DFT results

We ran DFT-LDA on tetragonal AlGaSb₂ (space group I4̄2d) (remark: without LO-TO splitting) and found that its highest-frequency Γ mode without LO–TO splitting is 320 cm⁻¹.
When trigonal CdAg₂K₃Cl₉ (space group P3̄m1) is calculated with r2SCAN+rVV10, the CIELAB lightness L* is 23, the a* (CIELAB colour) is 33, the CIELAB b* is 17 and the C* is 37.
When tetragonal InPt₂Sc₃ (space group P4/mmm) is calculated with r2SCAN meta-GGA, the stiffness matrix element C11 is 154 GPa, the stiffness matrix element C12 is 87.3 GPa, the stiffness matrix element C13 is 90.8 GPa, the stiffness matrix element C33 is 120 GPa, the stiffness matrix element C44 is 56.5 GPa and the stiffness matrix element C66 is 51.5 GPa.
When ZrNb (space group Pmmn) is calculated with r2SCAN meta-GGA, the Re(ε) at 633 nm is -6.6 and the imaginary part of the dielectric function at 633 nm is 19.
We ran r2SCAN meta-GGA on the Mössbauer hyperfine parameters of 197Au in cubic AuPtMgSc (space group F4̄3m) and found that its QS(Au) is 0.00 mm/s.
We ran HSE06 hybrid DFT on monoclinic CaHAsO₄·2H₂O (space group Cc) and found that its calculated monolayer band gap is 6.18 eV.
We ran r2SCAN meta-GGA on monoclinic ZrSc₂ (space group C2/c) and found that its ΔEf is 0.01 eV per atom.
When hexagonal NbAu₂(101̄0)/CsCl-type YbPd(111) is calculated with r2SCAN+rVV10, the ideal work of separation (W_sep) is 3.54 J/m², the shortest film–substrate distance is 2.70 angstrom and the junction contact potential is 1.37 eV.